Compound & Symmetry & Case & Functional & Donor level below the CBM (DD-RSH-CAM) [eV] & Acceptor charge transition level (CTL) of the defect above E$_{V}$ in DD-RSH-CAM [eV] & DD-RSH-CAM energy separation between the deepest defect level and the nearer of the VBM and CBM [eV] & DD-RSH-CAM defect formation energy of the +1 hydrogen interstitial at the valence band edge (relative to gaseous H$_{2}$) [eV] \\
\hline
Ca4SnSe2S3 & R-3m & interstitial H & the study of a defect in DD-RSH-CAM (with r²SCAN's lattice and size correction) & 1.45 & 1.09 & 1.09 & 0.92 \\